Formula  Theory  Remark  Result
F-43m BeSe(110) with a Fm-3m PbS(110) overlayer  r2SCAN+rVV10 with HSE06 band edges  -  valence band discontinuity ΔE_v (positive if higher in PbS) 0.57 eV
Pbcn Rh2O3(100) on P-1 HfZrO4(001) [baddeleyite (001)]  r2SCAN+rVV10 with HSE06 band edges  -  valence band discontinuity ΔE_v (positive if higher in Rh2O3) 1.93 eV; conduction band discontinuity ΔE_c (positive if higher in Rh2O3) -0.877 eV
P-43m Cu3TaTe4(110) with a F-43m GaSb(110) overlayer  r2SCAN+rVV10 with HSE06 band edges  -  valence band discontinuity ΔE_v (positive if higher in GaSb) 0.48 eV; conduction band discontinuity ΔE_c (positive if higher in GaSb) -0.54 eV
P21/c ZrO2(110) with a P-1 HfZrO4(110) [baddeleyite (110)] overlayer  r2SCAN+rVV10 with HSE06 band edges  -  valence band discontinuity ΔE_v (positive if higher in HfZrO4) 0.01 eV; conduction band discontinuity ΔE_c (positive if higher in HfZrO4) 0.18 eV
Pnma CsPbBr3(010) with a Fd-3m Si(110) overlayer, coincidence cell 2  r2SCAN+rVV10 with HSE06 band edges  -  valence band discontinuity ΔE_v (positive if higher in Si) -0.0594 eV; conduction band discontinuity ΔE_c (positive if higher in Si) -0.611 eV
P43212 ZnP2(001) with a P-4m2 HgCdTe2(100) [zincblende (110)] overlayer  r2SCAN+rVV10 with HSE06 band edges  -  valence band discontinuity ΔE_v (positive if higher in HgCdTe2) 0.47 eV; conduction band discontinuity ΔE_c (positive if higher in HgCdTe2) -1.22 eV
P63/m Si3N4(10-10) on I4/mmm Ba2SnO4(001)  r2SCAN+rVV10 with HSE06 band edges  -  valence band discontinuity ΔE_v (positive if higher in Si3N4) 0.633 eV; conduction band discontinuity ΔE_c (positive if higher in Si3N4) 2.00 eV
F-43m CdTe(110) on P63/mmc BN(0001)  r2SCAN+rVV10 with HSE06 band edges  -  valence band discontinuity ΔE_v (positive if higher in CdTe) 1.34 eV; conduction band discontinuity ΔE_c (positive if higher in CdTe) -2.89 eV
P3121 GaPO4(10-10) with a Pbca HfO2(011) overlayer  r2SCAN+rVV10 with HSE06 band edges  -  valence band discontinuity ΔE_v (positive if higher in HfO2) 3.62 eV; conduction band discontinuity ΔE_c (positive if higher in HfO2) 2.92 eV
Cmcm InBr(111) on Pnma Nd2S3(100)  r2SCAN+rVV10 with HSE06 band edges  4f levels left out  valence band discontinuity ΔE_v (positive if higher in InBr) 1.22 eV; conduction band discontinuity ΔE_c (positive if higher in InBr) 1.09 eV
C2/m Zn2V2O7(110) with a P63mc AlN(10-10) overlayer  r2SCAN+rVV10 with HSE06 band edges  -  valence band discontinuity ΔE_v (positive if higher in AlN) 1.75 eV; conduction band discontinuity ΔE_c (positive if higher in AlN) 3.94 eV
Fm-3m SrF2(110) on F-43m AlAs(110)  r2SCAN+rVV10 with HSE06 band edges  -  valence band discontinuity ΔE_v (positive if higher in SrF2) -6.16 eV; conduction band discontinuity ΔE_c (positive if higher in SrF2) 0.927 eV